Computed values

## Cu<sub>2</sub>MgSiSeS<sub>3</sub> (No. 8), silicon vacancy
r2SCAN with HSE06 band edges results
remark: further charges may be stable
(+/2+) thermodynamic transition level above the valence band edge: 0.56 eV
(+/2+) thermodynamic transition level below the conduction band edge: 2.12 eV
(2-/-) thermodynamic transition level above the valence band edge: 1.55 eV
(2-/-) thermodynamic transition level below the conduction band edge: 1.13 eV
(3-/2-) thermodynamic transition level above the valence band edge: 2.13 eV
(3-/2-) thermodynamic transition level below the conduction band edge: 0.56 eV

## Ba2HfVO6 (I4/mmm)
r2SCAN+U results
T<sub>N</sub>: 15 K
mean-field ordering temperature: 38 K
Curie–Weiss temperature: -40 K
magnon bandwidth: 20 meV
max. magnon speed: 12 km/s

## ScZrCu (No. 69)
r2SCAN meta-GGA results
ρλ product along the least favorable axis: 31.1 ×10⁻¹⁶ Ω m²

## SrCaPtAu (No. 216)
r2SCAN meta-GGA results
cell volume per atom: 24.1 Å^3/atom

## V<sub>2</sub>Cr<sub>3</sub>Ge (No. 194)
r2SCAN meta-GGA results
magnitude of C<sub>Q</sub>(Cr): 17.9 MHz
maximum chromium nuclear quadrupole resonance (NQR) frequency: 9.87 MHz
zz component of the Ge electric-field-gradient tensor in its principal axis system: -11.4 ×10²¹ V/m²
Ge quadrupolar asymmetry parameter η<sub>Q</sub>: 0.00
magnitude of C<sub>Q</sub>(Ge): 54.1 MHz
maximum germanium nuclear quadrupole resonance (NQR) frequency: 9.02 MHz

## ordered RhGa<sub>0.5</sub>Al<sub>0.5</sub> (No. 225)
r2SCAN meta-GGA results
unscreened Drude plasma frequency ħω_p: 5.04 eV
ħω of the lowest plasmon: 19.88 eV
α<sub>s</sub> (opaque sample): 49 %
visible light transmission (VLT) through a 10 nm film: 33 %
mean imaginary part of the interband dielectric function from 800 to 2500 nm: 17

## Cs<sub>2</sub>NpPuSe<sub>4</sub> (No. 10)
r2SCAN+rVV10 shifted to the HSE06 gap results
theoretical blueshift of the absorption onset from the bandgap: 0.18 eV
threshold energy for direct absorption of 10 per micrometer: 1.94 eV
direct absorption coefficient at 589 nm: 11 per μm
maximum theoretical PV efficiency for a 0.5-micrometer-thick absorber (direct absorption only): 26.4 %

## ZrNb<sub>2</sub>Te<sub>6</sub> (No. 12)
r2SCAN+rVV10 results
size of the spin moment per niobium atom with spin-orbit interaction included: 0.38 μ_B